Calculated properties

According to revPBE+D3, beta-Ag2Te (P21/c) has a volume of the unit cell (Z = 4) of 258.1 Å³.